DFT results

Within r2SCAN, Cu as a dilute alloying solute in MnVB8 in P21212 is found to have a heat of solution of Cu of 1.76 eV, a heat of solution of Cu at saturation of 1.76 eV, a change of volume by one atom of Cu of -0.6 Å³ and an excess of the heat at saturation over that from the element of 0.00 eV.